Simulation summary

[r2SCAN with HSE06 band edges] ScCo contact to CdS(10-10) (remark: this method failed its lab check): n-type Schottky barrier height = -0.03 eV, p-type Schottky barrier height = 2.19 eV
[r2SCAN+rVV10 with HSE06 band edges] P-6m2 WN(0001) on Cmc21 Si2N2O(010) (remark: this method failed a lab check: a barrier's change between two metals on one substrate): n-type Schottky barrier height = 3.86 eV, p-type Schottky barrier height = 2.79 eV
[HSE06] Bi substituting for Si at the NiSi(212)/Si(001) interface, areal density 1.69 × 10¹⁴ cm⁻² (remark: a lone dopant may differ; an idealized interface; the same calculation in r2SCAN failed its lab check): electron Schottky barrier height = 0.53 eV, SBH for holes = 0.62 eV
[r2SCAN+rVV10 with HSE06 band edges] Fm-3m Ag(111) on C2/c SnNb2O6(100) (remark: this method failed a lab check: a barrier's change between two metals on one substrate): n-type Schottky barrier height = 0.605 eV, p-type Schottky barrier height = 1.88 eV